With r2SCAN + SOC, we obtain for Ge$_{4}$TeSe$_{3}$ in Pmn2$_{1}$, orthorhombic (remark: The undoped crystal's own electrons and holes change the coefficient by 10 μV/K or more up to 10¹⁸ per cm³ at 600 K and up to 10¹⁹ at 900 K, and the second set's often at heavier doping and lower temperature too. Those values hang on the gap, and on giving electrons and holes the same relaxation time. r2SCAN usually makes a gap too narrow. HSE06 gives these bands a gap of 0.81 eV) an intrinsic σ/τ along the a axis at 300 K of 2.5e-05 ×10¹⁸ per Ω m s, an intrinsic σ/τ along the a axis at 600 K of 0.039 ×10¹⁸ per Ω m s, an intrinsic σ/τ along the a axis at 900 K of 0.61 ×10¹⁸ per Ω m s, a ratio of b-axis electrical conductivity to relaxation time at 300 K without doping of 1.7e-05 ×10¹⁸ per Ω m s, a ratio of b-axis electrical conductivity to relaxation time at 600 K without doping of 0.023 ×10¹⁸ per Ω m s and a ratio of b-axis electrical conductivity to relaxation time at 900 K without doping of 0.34 ×10¹⁸ per Ω m s.
Calculations on CaB$_{2}$C$_{2}$ in I4/mcm, tetragonal with r2SCAN + SOC (remark: The undoped crystal's own electrons and holes change the coefficient by 10 μV/K or more up to 10¹⁸ per cm³ at 600 K and up to 10¹⁹ at 900 K, and the second set's often at heavier doping and lower temperature too. Those values hang on the gap, and on giving electrons and holes the same relaxation time. r2SCAN usually makes a gap too narrow. HSE06 gives these bands a gap of 0.98 eV) yield an intrinsic σ/τ along the a axis at 600 K of 0.020 ×10¹⁸ per Ω m s, an intrinsic σ/τ along the a axis at 900 K of 0.34 ×10¹⁸ per Ω m s, an intrinsic σ/τ along c at 600 K of 0.014 ×10¹⁸ per Ω m s and an intrinsic σ/τ along c at 900 K of 0.24 ×10¹⁸ per Ω m s.
With r2SCAN + SOC, we obtain for molybdenum ditelluride (MoTe$_{2}$) in P-6m2, hexagonal (remark: The undoped crystal's own electrons and holes change the coefficient by 10 μV/K or more up to 10¹⁹ per cm³ at 900 K, and the second set's often at heavier doping and lower temperature too. Those values hang on the gap, and on giving electrons and holes the same relaxation time. r2SCAN usually makes a gap too narrow. HSE06 gives these bands a gap of 1.25 eV) a σ/τ at zero doping and T = 600 K of 0.00081 ×10¹⁸ per Ω m s and a σ/τ at zero doping and T = 900 K of 0.035 ×10¹⁸ per Ω m s.
With HSE06 + SOC, we obtain for SrBiS$_{2}$F in P4/nmm, tetragonal an intrinsic σ/τ along the a axis at 600 K of 0.036 ×10¹⁸ per Ω m s and an intrinsic σ/τ along the a axis at 900 K of 0.49 ×10¹⁸ per Ω m s.
With r2SCAN + SOC, we obtain for Mo$_{2}$SeS$_{3}$ in P3m1, trigonal (remark: The undoped crystal's own electrons and holes change the coefficient by 10 μV/K or more up to 10¹⁹ per cm³ at 900 K, and the second set's often at heavier doping and lower temperature too. Those values hang on the gap, and on giving electrons and holes the same relaxation time. r2SCAN usually makes a gap too narrow. HSE06 gives these bands a gap of 1.16 eV) an intrinsic σ/τ along the a axis at 600 K of 0.0039 ×10¹⁸ per Ω m s, an intrinsic σ/τ along the a axis at 900 K of 0.088 ×10¹⁸ per Ω m s, an intrinsic σ/τ along c at 600 K of 0.00083 ×10¹⁸ per Ω m s and an intrinsic σ/τ along c at 900 K of 0.019 ×10¹⁸ per Ω m s.
Calculations on spinel ZnSc$_{2}$Se$_{4}$ with r2SCAN + SOC (remark: The undoped crystal's own electrons and holes change the coefficient by 10 μV/K or more up to 10¹⁸ per cm³ at 600 K and up to 10¹⁹ at 900 K, and the second set's often at heavier doping and lower temperature too. Those values, of which some even have their sign reversed, hang on the gap, and on giving electrons and holes the same relaxation time. r2SCAN usually makes a gap too narrow. HSE06 gives these bands a gap of 0.85 eV) yield a σ/τ at zero doping and T = 300 K of 0.00076 ×10¹⁸ per Ω m s, a σ/τ at zero doping and T = 600 K of 0.081 ×10¹⁸ per Ω m s and a σ/τ at zero doping and T = 900 K of 0.49 ×10¹⁸ per Ω m s.
With r2SCAN + SOC, we obtain for AgRhS$_{2}$ in R-3m, rhombohedral (remark: The undoped crystal's own electrons and holes change the coefficient by 10 μV/K or more up to 10¹⁸ per cm³ at 600 K and up to 10¹⁹ at 900 K, and the second set's often at heavier doping and lower temperature too. Those values, of which some even have their sign reversed, hang on the gap, and on giving electrons and holes the same relaxation time. r2SCAN usually makes a gap too narrow. HSE06 gives these bands a gap of 1.64 eV) an intrinsic σ/τ along the a axis at 600 K of 0.0042 ×10¹⁸ per Ω m s, an intrinsic σ/τ along the a axis at 900 K of 0.14 ×10¹⁸ per Ω m s, an intrinsic σ/τ along c at 600 K of 0.0053 ×10¹⁸ per Ω m s and an intrinsic σ/τ along c at 900 K of 0.17 ×10¹⁸ per Ω m s.
Calculations on Au$_{2}$HfTe$_{3}$ in C2/m, monoclinic with r2SCAN + SOC (remark: The undoped crystal's own electrons and holes change the coefficient by 10 μV/K or more up to 10¹⁹ per cm³ at 600 K and up to 10²⁰ at 900 K, and the second set's often at heavier doping and lower temperature too. Those values, of which some even have their sign reversed, hang on the gap, and on giving electrons and holes the same relaxation time. r2SCAN usually makes a gap too narrow. HSE06 gives these bands a gap of 0.71 eV) yield a σ/τ in the direction of maximum conductivity at zero doping and T = 300 K of 0.0020 ×10¹⁸ per Ω m s, a σ/τ in the direction of maximum conductivity at zero doping and T = 600 K of 0.33 ×10¹⁸ per Ω m s, a σ/τ in the direction of maximum conductivity at zero doping and T = 900 K of 2.2 ×10¹⁸ per Ω m s, an undoped σ/τ along the second-best conducting axis at 300 K of 0.0010 ×10¹⁸ per Ω m s, an undoped σ/τ along the second-best conducting axis at 600 K of 0.18 ×10¹⁸ per Ω m s and an undoped σ/τ along the second-best conducting axis at 900 K of 1.2 ×10¹⁸ per Ω m s.